Q: What does G0W0 from r²SCAN give for CoSeCl [C2/m] (gap: G0W0, wavelength: 193, thickness: 500)?
A: The one-shot GW gap E_g to which the spectrum is adjusted is 1.42 eV.